Simulation summary

r2SCAN+U gives ScInCrF6 (C2) an electron mass (at 20° from [101]) of 4.3 m_e, an electron mass (at 21° from [10−1]) of 15 m_e and an electron mass (along b) of 21 m_e.